Calculated properties

Crystal & Symmetry & Functional & Sommerfeld coefficient γ [mJ/(mol K²)] \\
\hline
N$_{3}$Ta$_{2}$V$_{2}$ & Fmmm & PBEsol+DMFT & 13.951 \\